First-principles data

Calculations on face-centered cubic Rn with PET-MAD-S 1.6+D3(BJ) (machine-learned potential) yield a volume of the conventional unit cell (4 atoms) of 266.1 Å³. With r²SCAN, we obtain for hexagonal CdKP (P63/mmc) a unit-cell volume of 166.5 Å³ and a number of formula units Z of 2. Calculations on Y2PtPdBi2 (R3m) with PBEsol yield a volume of the unit cell (hexagonal axes) of 438.5 Å³ and a number of formula units Z of 3. With r²SCAN, we obtain for orthorhombic Ir5RhCr6 (Immm) a unit cell volume of 326.6 Å³, a number of formula units Z of 2 and a volume per atom of 13.61 Å³. Calculations on In2AlAs2P (Cm) with r²SCAN yield a volume of the conventional unit cell of 306.4 Å³ and a number of atoms in the cell of 12. With PBEsol, we obtain for monoclinic IrPt3Ge4 (C2/m) a cell volume of 262.1 Å³ and a number of formula units Z of 2. Calculations on GaVGe2 (R3m) with revPBE yield a unit-cell volume (hexagonal axes) of 211.6 Å³ and a number of atoms in the cell of 12. Calculations on hexagonal dihafnium sulfide (P63/mmc) with PET-OMat-S (machine-learned potential) yield a unit-cell volume of 116.9 Å³, a number of formula units Z of 2 and a volume per atom of 19.48 Å³.